Task: estimate the r²SCAN+rVV10 result for Pb2Fe4O8·H2O [No. 1].
Answer: unit cell volume (Z = 1) 223.9 Å³ and volume per atom 13.17 Å³

Task: estimate the DFT (r2SCAN) result for BaMo2N4 [Pmn21].
Answer: unit cell volume 276.4 Å³ and number of formula units Z 2

Q: What does DFT (PBEsol) give for lithium chromate [No. 63]?
A: The unit cell volume is 297.6 Å³ and the number of atoms in the cell is 28.

Q: What does DFT (r2SCAN) give for Sc5Co2In4 [No. 55]?
A: The conventional cell volume is 434.3 Å³ and the number of atoms in the cell is 22.

Q: What does DFT (r2SCAN) give for YSc2AlN4 [No. 8]?
A: The cell volume V is 186.0 Å³ and the number of formula units Z is 2.

Q: What does DFT (r2SCAN) give for HfTi5Sn2O [No. 8]?
A: The unit cell volume is 299.1 Å³ and the number of atoms in the cell is 18.

Q: What does MACE-MPA-0 (machine-learned potential) give for Mg2PtAg [No. 123]?
A: The cell volume (4 atoms) is 68.81 Å³.

Task: estimate the DFT (PBEsol) result for VRu2Zn [No. 225].
Answer: volume of the unit cell 209.4 Å³ and number of formula units Z 4

Q: What does vdW-DF2 give for ZnFe2Se4 [C2/m]?
A: The unit cell volume is 292.5 Å³ and the number of formula units Z is 2.

Task: estimate the DFT (r2SCAN) result for LaNi2Rh3H6 [P3m1].
Answer: cell volume 113.5 Å³ and number of formula units Z 1

Task: estimate the DFT (PBE) result for Sb2O3 [Pccn].
Answer: cell volume (20 atoms) 359.0 Å³ and volume per atom 17.95 Å³

Q: What does BLYP give for Ba2SrInO [No. 123]?
A: The unit cell volume (5 atoms) is 168.8 Å³.